Calculated properties

With PBEsol, we obtain for Ag2CdMnCl6 (space group R3, No. 146) a unit cell volume (hexagonal axes) of 669.4 Å³ and a number of atoms in the cell of 30. With LDA, we obtain for In2GaAs3 (space group Imm2, No. 44) a unit cell volume of 307.0 Å³ and a number of formula units Z of 2. Calculations on CuMnSb (space group I-4m2) with r2SCAN yield a unit cell volume (6 atoms) of 112.5 Å³. With PET-MAD-S 1.6 (machine-learned potential), we obtain for TiGeO4 (space group Pnc2) a unit cell volume (12 atoms) of 116.1 Å³. Calculations on In4CN2O (space group I-42m) with HSE06 yield a unit cell volume of 254.1 Å³, a number of formula units Z of 2 and a volume per atom of 15.88 Å³. Calculations on BaSc2Se4 (space group Cmcm, No. 63) with r2SCAN yield a unit cell volume of 727.7 Å³ and a number of formula units Z of 4. With r2SCAN, we obtain for Ca6Au5 (space group Immm, No. 71) a unit cell volume of 561.2 Å³ and a number of atoms in the cell of 22. With CHGNet 0.3.0 (machine-learned potential), we obtain for KCNS (space group Pbcm, No. 57) a unit cell volume of 359.7 Å³, a number of atoms in the cell of 16 and a volume per atom of 22.48 Å³.